Simulation summary

When uranium(IV) oxysulfide (P2$_1$3) is calculated with r2SCAN, the distance between the nearest uranium and oxygen atoms is 2.23 Å and the distance between the nearest uranium and sulfur atoms is 2.82 Å.